Simulation summary

- Se(10-10) (P3_121) with a Cu3Au(100) (Pm-3m) overlayer: r²SCAN+rVV10 with HSE06 band edges (remark: this method failed a lab check: a barrier's change between two metals on one substrate) electron injection barrier 1.06 eV, hole injection barrier 0.52 eV
- LaMgGe [Pnma]: r²SCAN total magnetic moment per atom 0.26 μB/atom
- NaCdZn2F7 [Imma]: r²SCAN calculated bandgap energy 3.35 eV
- CdScBi [P4/nmm]: BEEF-vdW volume 27.7 Å³ per atom